Computed values

orthorhombic AgAsSe (space group Pnma); r²SCAN+rVV10; average volume per atom: 25 A^3/atom